Computed values

| crystal | symmetry | method | electron eff. mass (ab plane) [m0] | effective electron mass in the c direction [m0] |
|---|---|---|---|---|
| AlCrTaO6 | P42nm | r²SCAN+U | 6.8 | 4.3 |
| rhombohedral ScIn₂AlO₆ | R3 | r2SCAN | 0.34 | 0.39 |